DFT results

Nb3Ru5Ni4 (Pmmm) / r²SCAN+rVV10 / volume of the conventional unit cell (Z = 1) 159.9 Å³